Calculated properties

tetragonal Au2IrZn5 (space group I4/mmm) | r²SCAN (remark: metallic, and in good metals electrons carry most of the heat) | K/μ: 3.31 | longitudinal wave speed c_L: 4.02 km/s | speed of sound (transverse waves): 1.86 km/s | Debye-averaged speed of sound: 2.10 km/s | Debye temperature: 255 K | κ_ph,min: 0.72 W/(m·K)
Au2CuSn (space group Fm-3m), at 6 GPa | GGA-PBEsol (remark: without LO-TO splitting) | ω_max(Γ): 145 1/cm
orthorhombic Cu2S2SiTe2Zn (space group Fmm2) | r²SCAN shifted to the HSE06 gap | RI at 589 nm (along a): 2.84 | index of refraction for b-polarized light (589 nm): 3.22 | refractive index n_c at 589 nm: 3.34
orthorhombic LaRh3Si2 (space group Imma) | r²SCAN | plasma frequency along the a axis: 3.4 eV | ħω_p,b: 2.4 eV | plasma energy along the c axis: 2.0 eV